According to r2SCAN, Be3N5Ti3 in R3m has a net magnetic moment of 0.00 μB/atom.
At the r2SCAN+rVV10 level, GaMnNiSb in P3m1 shows a formation energy of -0.22 eV/atom.
According to VASP (PBEsol), ZnSe:As (N_As = 10^18 cm⁻³, T_growth = 600 °C, anion share = 0.1) has a log10 of the holes per cm³ of 16.96, a log10 of the compensating charge per cm³ of 13.99 and a supersaturation of -0.129 eV.
According to PBEsol+DMFT at 600 K with a fixed double counting, CsCoH3 in P63/mmc has a magnetic ions' share of the states at the poorer edge of the gap by DMFT, taken as 0 if there is no gap or a wide band sets it of 0.0 % and a mean lasting moment of the Co atoms by DMFT of 0.6 μB.